Computed values

With r2SCAN+rVV10, we obtain for triclinic AgP3O8 (#2) a magnetic moment of 0.00 μB/formula unit.
Calculations on hexagonal FeCo5 (#189) with TASK yield a magnetic moment of 11.51 μB/formula unit.
With r2SCAN meta-GGA, we obtain for monoclinic LaCoCu (#14) a magnetic moment of 0.00 μB/formula unit.
With GGA-PBE, we obtain for tetragonal FeCo3 (#123) a magnetic moment of 7.62 μB/formula unit.
Calculations on orthorhombic Ba2Y2S5 (#62) with r2SCAN meta-GGA yield a magnetic moment of 0.00 μB/formula unit.
Calculations on tetragonal As2OS2 (#129) with vdW-DF-cx yield a magnetic moment of 0.00 μB/formula unit.
Calculations on orthorhombic SrNi5P3 (#63) with GGA-PBE yield a magnetic moment of 0.00 μB/formula unit.
Calculations on cubic NaYS2 (#227) with r2SCAN meta-GGA yield a magnetic moment of 0.00 μB/formula unit.
With N12, we obtain for K2V2H3FCl4 (Fmmm) (remark: another spin order may be lower) a magnetic moment of 4.00 μB/formula unit.
With r2SCAN meta-GGA, we obtain for monoclinic Ba3IrO6 (#12) a magnetic moment of 0.00 μB/formula unit.
With r2SCAN meta-GGA, we obtain for monoclinic NaAlB2O5 (#9) a magnetic moment of 0.00 μB/formula unit.
With r2SCAN+rVV10, we obtain for Ag3TaF8 (P1) a magnetic moment of 0.00 μB/formula unit.